Calculated properties

| Compound | Symmetry | Method | Remark | Total magnetic moment per formula unit [μB] |
|---|---|---|---|---|
| LaFe3Si2 | P6/mmm | DFT-r2SCAN | - | 0.00 |
| FeBr4 | I-42m | rVV10 | another spin order may be lower | 4.0 |